Simulation summary

## intermetallic Y5IrPd4 (#123)
r2SCAN results
compression modulus: 103 GPa

## SiBr4 (#121), under 2 GPa pressure
HSE06+D3 results
calculated E_g: 5.33 eV

## molybdenum iron nitride (Mo3Fe2N) (#213)
r2SCAN results
total magnetic moment per atom: 0.82 μB per atom

## intermetallic CaAu5Ga (#119)
r2SCAN results
remark: elastically unstable
elastic stiffness constant C11: 33.7 GPa
elastic stiffness constant C12: 170 GPa
elastic stiffness constant C13: 86.2 GPa
elastic stiffness constant C33: 185 GPa
elastic stiffness constant C44: 7.3 GPa
elastic stiffness constant C66: 22.5 GPa

## Ni3Co3Ga2 (Pmmm), +3.6% biaxial strain in the (001) plane
PBEsol results
largest Ga–ligand distance in the first coordination shell: 2.592 angstrom
perpendicular strain ε_⊥ along the (001) normal: -4.852 %

## Tb3Si2S8I (#15)
HSE06 results
remark: 4f levels left out
calculated E_g (direct): 3.39 eV
calculated E_g (with SOC): 3.29 eV
calculated min. direct gap (incl. SOC): 3.29 eV

## arsenopyrite-type RuSbTe
r2SCAN results
mean atomic volume: 22.3 Å³ per atom

## K3TaPo2Se2 (#42)
r²SCAN+rVV10 results
K 3p orbital occupancy per atom: 6.0
potassium 3p band centre (filled states only, valence band top at zero): -13.90 eV
Ta 5d orbital occupancy per atom: 3.7
Po 6p orbital occupancy per atom: 4.8
polonium 6p band centre (filled states only, valence band top at zero): -1.37 eV
Se 4p orbital occupancy per atom: 4.7

## CuAlCOCl4 (P-1)
r²SCAN+rVV10 results
remark: without LO-TO splitting
highest optical phonon frequency at Γ: 2159 cm⁻¹

## francium gold selenide (FrAu3Se2) (#164), magnesium at the gold position (MgAu), 1 out of 18
HSE06 results
calculated maximum gap around the Fermi energy: 2.580 eV
calculated energy gap between occupied and unoccupied states: 0.000 eV

## intermetallic Au2Cu2SnBi (#63)
r2SCAN results
E_form: 0.00 eV/atom

## ordered Sc4ZrZn0.5Hg0.5 (#139)
MACE-MPA-0 (machine-learned potential) results
mean atomic volume: 23.2 Å³ per atom